First-principles data

CaCu9Ag2 (R-3m, no. 166)
functional: r2SCAN
resistivity times mean free path along worst axis: 13.9 ×10⁻¹⁶ Ω m²

La2NiPt3Zn4 (P-4m2, no. 115)
functional: r2SCAN
resistivity times mean free path along worst axis: 20.9 ×10⁻¹⁶ Ω m²

Zr9Zn4O3 (P63/mmc, no. 194)
functional: r2SCAN
elastic constant (C11): 224 GPa
elastic constant (C13): 80.1 GPa
elastic constant (C33): 258 GPa
elastic constant (C44): 64.5 GPa

BaTi5Al3 (P21/c)
functional: r2SCAN
net magnetic moment: 0.0 μB/atom

MgO (Fm-3m), Na on Mg's site
functional: HSE06
transition level above valence band (0/-1): 0.28 eV
transition level below conduction band (0/-1): 6.26 eV

beta-Si3N4, silicon-carbon pair (SiN–CN)
functional: HSE06
remark: the host may rearrange around C_N–Si_N(+2)
net spin moment (charge +2): 0 μB

monoclinic Ba2BiTaO6
functional: r2SCAN
energy above hull: 10 meV/atom
cohesive energy: 5.91 eV/atom
density: 8.01 g/cm³
formation energy with spin-orbit coupling: -2.717 eV/atom

InGa3Al3P7 (R3m)
functional: r2SCAN
lattice constant a: 3.906 Å
lattice constant c: 67.17 Å
density: 3.490 g/cm³
mean distance to the nearest neighbour: 2.375 Å

HgC4N2H4Cl2 (C2/m, no. 12)
functional: GW (G0W0@r2SCAN)
calculated band gap: 4.6 eV

Fe4CuAl5 (P4/mmm, no. 123)
functional: r2SCAN
field gradient Vzz (Cu): -2.91 ×10²¹ V/m²
field gradient's asymmetry (Cu): 0.00
quadrupole coupling size (Cu): 15.5 MHz
highest NQR line (Cu): 7.75 MHz

CS2 (P42/mnm), at 1 GPa
functional: HSE06+D3
calculated smallest direct gap: 3.713 eV

CuGeO3 (R-3, no. 148), at T = 600 K
functional: r2SCAN
frequency below which heat is carried (50%): 46 cm-1
frequency below which heat is carried (90%): 208 cm-1

C2/m AlWO4(20-1) on P63/mmc MoS2(0001)
functional: r2SCAN+rVV10
work of separation: 0.32 J/m²
shortest distance across: 2.94 Å
interface dipole: 0.46 eV

ZnGaAlTe2Se2 (P1, no. 1)
functional: r2SCAN with spin–orbit coupling
undoped Seebeck coefficient (best conducting, 900 K): 68 μV/K
undoped Seebeck coefficient (second, 900 K): -305 μV/K
undoped Seebeck coefficient (third, 900 K): -612 μV/K

AgPbRhF6 (P42nm, no. 102)
functional: r2SCAN
energy above hull: 44 meV/atom
cohesive energy: 3.73 eV/atom
density: 6.02 g/cm³
formation energy with spin-orbit coupling: -1.869 eV/atom

LaB2O4Cl (P-1, no. 2)
functional: r2SCAN+rVV10
density: 4.04 g/cm³
energy above competing phases: 8 meV/atom
cohesive energy: 6.70 eV/atom